DFT results

Compound; Space group; Case; Functional; Remark; Result
tetragonal CoMoPt2; No. 123; -; SevenNet-l3i5 (machine-learned potential); -; "elastic constant C44 126.7 GPa; Poisson's ratio (Hill average) 0.311; longitudinal speed of sound in a polycrystal 4.716 km/s; transverse speed of sound in a polycrystal 2.472 km/s; elastic Debye temperature 338.6 K"
hexagonal Au6Rb2Th; No. 189; -; r2SCAN+rVV10; -; theoretical band gap 0.73 eV
Sn2GeSi5; Cmm2; -; r2SCAN; -; "lattice constant a 8.088 Å; lattice constant b 8.110 Å; lattice constant c 5.782 Å; density 3.944 g/cm³; mean distance to the nearest neighbour 2.445 Å"
monoclinic Br8IrZn2; No. 12; -; r2SCAN+rVV10; -; energy of formation -0.66 eV per atom
tetragonal Al2PtYZn; No. 107; -; r2SCAN; -; "absorption of a small sphere in water (400 to 700 nm) 20 μm²/μm³; absorption of a small sphere in water (700 to 1350 nm) 4.7 μm²/μm³"
Ag2ZnIn; P4mm; -; r2SCAN; -; "states at the Fermi level per eV per atom of its element (Ag 4d) 0.037; states at the Fermi level per eV per atom of its element (Zn 3d) 0.006; states at the Fermi level per eV per atom of its element (In 5s) 0.10; states at the Fermi level per eV per atom of its element (In 5p) 0.37"
orthorhombic Fe2Sn; No. 62; -; r2SCAN; -; "field gradient Vzz (Sn) 8.97 ×10²¹ V/m²; field gradient's asymmetry (Sn) 0.37"
monoclinic Ba5Bi2O10; No. 9; (001)-oriented surface, terminated by half a plane of O, with Ba and 2 O beneath and, on the other side, terminated by half a plane of O, with Ba and O beneath; r2SCAN; -; "mean surface energy 0.56 J/m²; mean tensile surface stress averaged over directions 0.6 N/m"
orthorhombic AuLaOS; No. 67; neutral O vacancy, calculated in a cell of 32 atoms; r2SCAN; doubtful: the moment doesn't fit the electron count, so bands are partly filled on this k-mesh; "theoretical widest gap near the Fermi level 0.493 eV; theoretical gap between filled and empty levels 0.000 eV"
tetragonal Fe4MoPt5; No. 123; -; r2SCAN; -; "mean Bader charge (Mo) 0.88 e; mean Bader charge (Fe) 0.76 e; mean Bader charge (Pt) -0.78 e"
In(101) on BP(110); -; -; r2SCAN+rVV10; -; spacing 2.44 Å
SrBeZr2N4; Cmcm; -; r2SCAN; -; distance to the next valence band 0.00 eV
L21 MgNi2Sn; -; -; PBEsol with spin–orbit coupling; -; "superconducting temperature at other mu star (0.10) 0.00 K; superconducting temperature at other mu star (0.16) 0.00 K"
Rh3Ir2Zn; P4/mmm; -; r2SCAN; -; "plasma frequency 6.59 eV; rms Fermi velocity 4.62 ×10⁵ m/s; resistivity times mean free path 5.74 ×10⁻¹⁶ Ω m²; lowest plasma frequency 5.23 eV; highest plasma frequency 7.17 eV; resistivity times mean free path along best axis 4.89 ×10⁻¹⁶ Ω m²"
rhombohedral Ba3InS6Yb; No. 167; -; r2SCAN+rVV10; -; net moment 0.09 μB per atom
BaMnFeF7; C2/c; -; r2SCAN+U; -; "gap slope with pressure -55.1 meV/GPa; theoretical gap slope with log volume 3.73 eV; theoretical least direct gap slope with log volume 3.70 eV; log moment slope with log volume 0.04; hydrostatic bulk modulus 67.7 GPa"
orthorhombic Mg2O3Sr; No. 71; -; r2SCAN; -; highest polar longitudinal frequency 679 cm-1
orthorhombic AuLa; No. 63; (001)-oriented surface, AuLa-terminated, with AuLa beneath; r2SCAN; -; surface energy 0.98 J/m²
orthorhombic AlAs3Ga3P; No. 38; -; r2SCAN; -; lowest optical phonon at the zone centre (negative if imaginary) 65.46 cm⁻¹
orthorhombic IrNiPt2Ta2Zn2; No. 21; -; CHGNet 0.3.0 (machine-learned potential); without LO-TO splitting; top optical phonon 150 cm⁻¹
tetragonal Ag2CdGeO4; No. 82; (110)-oriented surface, terminated by half a plane of AgCd, with O and O beneath; r2SCAN; -; "outer atoms move out from slab middle (Ag) -0.50 Å; outer atoms move out from slab middle (Cd) -0.96 Å"
LaMnSi; P4/nmm; -; r2SCAN; -; "electrons per atom (filled shells, La 5d) 2.3; band centre from the Fermi level (filled shells, La 5d) -1.92 eV; electrons per atom (filled shells, La 4f) 0.2; band centre from the Fermi level (filled shells, La 4f) -1.53 eV; electrons per atom (filled shells, Mn 3d) 5.5; band centre from the Fermi level (filled shells, Mn 3d) -3.19 eV"
orthorhombic BiGeS5Sr2; No. 36; -; r2SCAN+rVV10; -; "shear modulus 25.3 GPa; Young's modulus 64.5 GPa; Poisson ratio 0.28; density 4.63 g/cm³; hydrostatic bulk modulus 45.9 GPa; universal anisotropy index 0.74"
AlCTi2 MAX phase; No. 194; Ru incorporated on the Ti sublattice, substituted fraction x = 1/16; SevenNet-l3i5 (machine-learned potential); -; substitution energy 1.33 eV
Mg4Mo3WN8; Imm2; -3% biaxial strain in the (001) plane; r2SCAN; -; mean electron mass 0.57 electron masses
BaYMn2O5; P4/nmm; -; r2SCAN+U; -; "shear modulus 71 GPa; Young's modulus 182 GPa"
hexagonal Ga2Ge3Lu3Ni; No. 189; -; PET-OMat-S (machine-learned potential); -; volume 18.7 Å³ per atom
hexagonal AlIrU; No. 189; -; r2SCAN; -; "states at the Fermi level per eV per atom of its element (U 6d) 0.26; states at the Fermi level per eV per atom of its element (U 5f) 1.20; states at the Fermi level per eV per atom of its element (Ir 5d) 0.11; states at the Fermi level per eV per atom of its element (Al 3p) 0.13"
Mg6MnAs2; P-62m; +0.75% uniaxial strain along [0001]; PBEsol; -; mean transverse strain -0.221 %
tetragonal BaK2O7Ta2; No. 139; -; PBEsol; -; mean electron mass 0.43 electron masses
ZB gallium arsenide; -; C–Si complex (C_As–Si_Ga); HSE06; -; binding energy (positive if they attract) (C_As(-1) + Si_Ga(+1) → C_As–Si_Ga(0)) 0.46 eV
orthorhombic Al3Cu2FeHfZr2; No. 38; (011)-oriented surface, Hf-terminated, with Cu beneath; r2SCAN; -; work function 3.59 eV